First-principles data

r²SCAN run on NaS3 (sodium sulfide) (P21/c) finished: mean net atomic charge of Na from Bader analysis = 0.87 e, mean net atomic charge of S from Bader analysis = -0.29 e
r²SCAN run on Au (Im-3m) finished: mean net atomic charge of Au from Bader analysis = 0.00 e
r²SCAN+U+rVV10 run on Na6Mn3Br14 (P3) finished: mean net atomic charge of Na from Bader analysis = 0.88 e, mean net atomic charge of Mn from Bader analysis = 1.36 e, mean net atomic charge of Br from Bader analysis = -0.67 e
r²SCAN run on K2BeS2 (potassium beryllium sulfide) (Ibam) finished: mean net atomic charge of K from Bader analysis = 0.80 e, mean net atomic charge of Be from Bader analysis = 1.67 e, mean net atomic charge of S from Bader analysis = -1.64 e
r²SCAN+rVV10 run on Nb6TeSe2 (C2/m) finished: mean net atomic charge of Nb from Bader analysis = 0.44 e, mean net atomic charge of Te from Bader analysis = -0.69 e, mean net atomic charge of Se from Bader analysis = -0.98 e
r²SCAN+rVV10 run on Ti3Te4 (P63/m) finished: mean net atomic charge of Ti from Bader analysis = 1.35 e, mean net atomic charge of Te from Bader analysis = -1.01 e
r²SCAN+rVV10 run on C15H12N2O (P-1) finished: mean net atomic charge of C from Bader analysis = 0.20 e, mean net atomic charge of H from Bader analysis = 0.06 e, mean net atomic charge of O from Bader analysis = -1.19 e, mean net atomic charge of N from Bader analysis = -1.28 e
r²SCAN run on NaRaY(BO3)2 (R-3) finished: mean net atomic charge of Na from Bader analysis = 0.89 e, mean net atomic charge of Ra from Bader analysis = 1.66 e, mean net atomic charge of Y from Bader analysis = 2.28 e, mean net atomic charge of B from Bader analysis = 2.40 e, mean net atomic charge of O from Bader analysis = -1.61 e
r²SCAN+rVV10 run on CaLa2ZnN (calcium lanthanum zinc nitride) (P4/mmm) finished: mean net atomic charge of Ca from Bader analysis = 1.27 e, mean net atomic charge of La from Bader analysis = 1.23 e, mean net atomic charge of Zn from Bader analysis = -1.85 e, mean net atomic charge of N from Bader analysis = -1.89 e
r²SCAN run on intermetallic Pd3Au2Zn4 (C2/m) finished: mean net atomic charge of Pd from Bader analysis = -0.33 e, mean net atomic charge of Au from Bader analysis = -0.57 e, mean net atomic charge of Zn from Bader analysis = 0.53 e
r²SCAN run on Sc4ZrNi2Bi (I4/mcm) finished: mean net atomic charge of Sc from Bader analysis = 1.32 e, mean net atomic charge of Zr from Bader analysis = 0.93 e, mean net atomic charge of Ni from Bader analysis = -2.09 e, mean net atomic charge of Bi from Bader analysis = -2.03 e
r²SCAN run on intermetallic LiHfAu (P4/nmm) finished: mean net atomic charge of Li from Bader analysis = 0.85 e, mean net atomic charge of Au from Bader analysis = -1.72 e
r²SCAN+U run on CsCoF4 (cesium cobalt fluoride) (P-1) finished: mean net atomic charge of Cs from Bader analysis = 0.94 e, mean net atomic charge of Co from Bader analysis = 1.96 e, mean net atomic charge of F from Bader analysis = -0.73 e
r²SCAN run on Sr2Pt4AgAs3 (P-4m2) finished: mean net atomic charge of Sr from Bader analysis = 1.45 e, mean net atomic charge of Pt from Bader analysis = -0.70 e, mean net atomic charge of Ag from Bader analysis = 0.02 e, mean net atomic charge of As from Bader analysis = -0.05 e
r²SCAN run on Rb2AgLuF6 (rubidium silver lutetium fluoride) (I4/m) finished: mean net atomic charge of Rb from Bader analysis = 0.91 e, mean net atomic charge of Ag from Bader analysis = 0.79 e, mean net atomic charge of Lu from Bader analysis = 2.31 e, mean net atomic charge of F from Bader analysis = -0.82 e
r²SCAN+rVV10 run on C5H7FO4 (P21/c) finished: mean net atomic charge of C from Bader analysis = 0.95 e, mean net atomic charge of H from Bader analysis = 0.09 e, mean net atomic charge of O from Bader analysis = -1.19 e, mean net atomic charge of F from Bader analysis = -0.67 e
r²SCAN run on HfCr3Pt12 (P4/mmm) finished: mean net atomic charge of Hf from Bader analysis = 2.00 e, mean net atomic charge of Cr from Bader analysis = 1.18 e, mean net atomic charge of Pt from Bader analysis = -0.46 e
r²SCAN+U run on TiNb3O2Cl7 (C2/c) finished: mean net atomic charge of Ti from Bader analysis = 1.99 e, mean net atomic charge of Nb from Bader analysis = 1.60 e, mean net atomic charge of O from Bader analysis = -1.21 e, mean net atomic charge of Cl from Bader analysis = -0.62 e
r²SCAN+rVV10 run on K5CoPoO2 (P4/mmm) finished: mean net atomic charge of K from Bader analysis = 0.77 e, mean net atomic charge of Co from Bader analysis = 0.27 e, mean net atomic charge of Po from Bader analysis = -1.48 e, mean net atomic charge of O from Bader analysis = -1.32 e
r²SCAN+rVV10 run on NaLiScCl5 (sodium lithium scandium chloride) (C2/c) finished: mean net atomic charge of Na from Bader analysis = 0.90 e, mean net atomic charge of Li from Bader analysis = 0.90 e, mean net atomic charge of Sc from Bader analysis = 2.03 e, mean net atomic charge of Cl from Bader analysis = -0.77 e
r²SCAN run on Sr2Rh3PtSb4 (strontium rhodium platinum antimonide) (P-4m2) finished: mean net atomic charge of Sr from Bader analysis = 1.42 e, mean net atomic charge of Rh from Bader analysis = -0.78 e, mean net atomic charge of Pt from Bader analysis = -0.96 e, mean net atomic charge of Sb from Bader analysis = 0.11 e
r²SCAN+rVV10 run on BaPbI4 (barium lead iodide) (C2/m) finished: mean net atomic charge of Ba from Bader analysis = 1.49 e, mean net atomic charge of Pb from Bader analysis = 1.02 e, mean net atomic charge of I from Bader analysis = -0.63 e
r²SCAN run on Y2Pd2Sn (P4/mbm) finished: mean net atomic charge of Y from Bader analysis = 1.70 e, mean net atomic charge of Pd from Bader analysis = -1.35 e, mean net atomic charge of Sn from Bader analysis = -0.71 e
r²SCAN run on Sr3Al2HfO8 (P-3m1) finished: mean net atomic charge of Sr from Bader analysis = 1.62 e, mean net atomic charge of Al from Bader analysis = 2.55 e, mean net atomic charge of Hf from Bader analysis = 2.69 e, mean net atomic charge of O from Bader analysis = -1.58 e
r²SCAN run on BiMgS2Br (C2/m) finished: mean net atomic charge of Bi from Bader analysis = 1.37 e, mean net atomic charge of Mg from Bader analysis = 1.71 e, mean net atomic charge of S from Bader analysis = -1.13 e, mean net atomic charge of Br from Bader analysis = -0.81 e
r²SCAN+rVV10 run on Tl2PdBr2Cl2 (Cmmm) finished: mean net atomic charge of Tl from Bader analysis = 0.73 e, mean net atomic charge of Pd from Bader analysis = 0.55 e, mean net atomic charge of Br from Bader analysis = -0.45 e, mean net atomic charge of Cl from Bader analysis = -0.55 e
r²SCAN run on intermetallic Rb4MgCdPb2 (C2/m) finished: mean net atomic charge of Rb from Bader analysis = 0.69 e, mean net atomic charge of Mg from Bader analysis = 1.02 e, mean net atomic charge of Cd from Bader analysis = -0.43 e, mean net atomic charge of Pb from Bader analysis = -1.68 e
r²SCAN+U run on MgV2O2F6 (C2) finished: mean net atomic charge of Mg from Bader analysis = 1.80 e, mean net atomic charge of V from Bader analysis = 2.29 e, mean net atomic charge of O from Bader analysis = -0.90 e, mean net atomic charge of F from Bader analysis = -0.76 e
r²SCAN run on K2IF7 (C2/c) finished: mean net atomic charge of K from Bader analysis = 0.92 e, mean net atomic charge of I from Bader analysis = 3.10 e, mean net atomic charge of F from Bader analysis = -0.70 e
r²SCAN run on intermetallic Mg3WRh4 (I4/mmm) finished: mean net atomic charge of Mg from Bader analysis = 1.59 e, mean net atomic charge of W from Bader analysis = 0.85 e, mean net atomic charge of Rh from Bader analysis = -1.41 e
r²SCAN+rVV10 run on Y5Te5Se2 (C2/m) finished: mean net atomic charge of Y from Bader analysis = 1.85 e, mean net atomic charge of Te from Bader analysis = -1.31 e, mean net atomic charge of Se from Bader analysis = -1.35 e
r²SCAN run on La2AlP3 (lanthanum aluminum phosphide) (C2/c) finished: mean net atomic charge of La from Bader analysis = 1.74 e, mean net atomic charge of Al from Bader analysis = 2.17 e, mean net atomic charge of P from Bader analysis = -1.88 e